{"compound": "Ir on BO2-ended BaZrO3 at −2% strain, with Sr and Ti in its skin", "method": "PBE", "dead-layer EOT [Å of SiO₂]": 0.306, "work of separation W_sep [J m-2]": 2.72}